Simulation summary

| formula | space group | system | theory | average electron transit velocity for the first 50 nm traveled in a 100 kV/cm field [10⁷ cm/s] | Monte Carlo electron mobility along the field [cm² V⁻¹ s⁻¹] |
|---|---|---|---|---|---|
| Hg1 Mg2 Te4 Zn1 | I$\bar{4}$ | bands: hse06, direction: fastest, kelvin: 300, field: 100, length: 50 | ensemble Monte Carlo (on r2SCAN's valleys corrected by HSE06) | 2.30 | 580 |